Computed values

| Formula | Method | Remark | Result |
|---|---|---|---|
| Hf0.74Si0.26O2 glass | r²SCAN+rVV10 | a learned potential made the glass; this method failed its lab check; its conductivities tend to be low | Allen-Feldman thermal conductivity at 600 K 0.807 W/(m K) |
| Si-C-N-H glass (23 at.% C, 19 at.% N and 9 at.% H, balance Si, density 2.643 g/cm³) | r²SCAN+rVV10 | a learned potential made the glass; this method failed its lab check; its conductivities tend to be low | Allen-Feldman thermal conductivity at 600 K 1.32 W/(m K) |
| Al0.61Si0.25B0.14O1.625 glass | r²SCAN+rVV10 | a learned potential made the glass; this method failed its lab check; its conductivities tend to be low | Allen-Feldman thermal conductivity at 600 K 1.31 W/(m K) |
| amorphous In47Ga37Zn16 oxide | r²SCAN+rVV10 | a learned potential made the glass; this method failed its lab check; its conductivities tend to be low | Allen-Feldman thermal conductivity at 100 K 0.445 W/(m K); Allen-Feldman thermal conductivity at 150 K 0.579 W/(m K); Allen-Feldman thermal conductivity at 200 K 0.670 W/(m K); Allen-Feldman thermal conductivity at 250 K 0.732 W/(m K); Allen-Feldman thermal conductivity at 400 K 0.828 W/(m K); Allen-Feldman thermal conductivity at 500 K 0.856 W/(m K) |
| silicon-nitrogen glass (70 at.% Si and 30 at.% N, density 2.607 g/cm³) | r²SCAN+rVV10 | a learned potential made the glass; this method failed its lab check; its conductivities tend to be low | Allen-Feldman thermal conductivity at 600 K 0.981 W/(m K) |
| Ge0.32Sb0.27Se0.41 glass | r²SCAN+rVV10 | a learned potential made the glass; this method failed its lab check; its conductivities tend to be low | Allen-Feldman thermal conductivity at 100 K 0.155 W/(m K); Allen-Feldman thermal conductivity at 150 K 0.163 W/(m K); Allen-Feldman thermal conductivity at 200 K 0.167 W/(m K); Allen-Feldman thermal conductivity at 250 K 0.169 W/(m K); Allen-Feldman thermal conductivity at 400 K 0.171 W/(m K); Allen-Feldman thermal conductivity at 500 K 0.171 W/(m K) |
| B-H-N glass (27 at.% H and 27 at.% N, balance B, density 2.363 g/cm³) | r²SCAN+rVV10 | a learned potential made the glass; the glass is under strong stress; this method failed its lab check; its conductivities tend to be low | Allen-Feldman thermal conductivity at 600 K 2.08 W/(m K) |
| amorphous Ta62Si38 oxide | r²SCAN+rVV10 | a learned potential made the glass; this method failed its lab check; its conductivities tend to be low | Allen-Feldman thermal conductivity at 600 K 0.767 W/(m K) |
| Hf0.56Y0.34Ta0.1O1.88 glass | r²SCAN+rVV10 | a learned potential made the glass; this method failed its lab check; its conductivities tend to be low | Allen-Feldman thermal conductivity at 600 K 0.973 W/(m K) |
| As0.15Sb0.19Se0.66 glass | r²SCAN+rVV10 | a learned potential made the glass; this method failed its lab check; its conductivities tend to be low | Allen-Feldman thermal conductivity at 100 K 0.143 W/(m K); Allen-Feldman thermal conductivity at 150 K 0.151 W/(m K); Allen-Feldman thermal conductivity at 200 K 0.154 W/(m K); Allen-Feldman thermal conductivity at 250 K 0.155 W/(m K); Allen-Feldman thermal conductivity at 400 K 0.157 W/(m K); Allen-Feldman thermal conductivity at 500 K 0.157 W/(m K) |